Simulation summary

ZrPtAg (space group I4mm) was studied in r2SCAN, where its volume of the unit cell (6 atoms) equals 108.5 Å³ and its volume per atom equals 18.09 Å³. CuAu2AsSe4 (space group I-42m) was studied in PBEsol, where its volume of the unit cell equals 379.1 Å³, its number of formula units Z equals 2 and its volume per atom equals 23.69 Å³. Within PBEsol, LuNbO4 (space group C2/m) is found to have a volume of the unit cell of 351.5 Å³ and a number of formula units Z of 4. SrBe2P2 (space group I4/mmm) was studied in HSE06, where its volume of the unit cell equals 167.1 Å³ and its number of formula units Z equals 2. Ru3Rh2Pt (space group P3m1) was studied in PBEsol, where its volume of the unit cell (Z = 1) equals 82.11 Å³ and its volume per atom equals 13.69 Å³. silicon dioxide (space group P6_322) was studied in r2SCAN, where its volume of the unit cell equals 188.2 Å³, its number of atoms in the cell equals 12 and its volume per atom equals 15.68 Å³. Within r2SCANh, Cs2KAl3Bi3H3 (space group R3) is found to have a volume of the unit cell (hexagonal axes) of 1044 Å³ and a number of atoms in the cell of 36. Within r2SCAN, LiAgCdSnSe4 (space group Pc) is found to have a volume of the unit cell of 434.9 Å³ and a number of formula units Z of 2.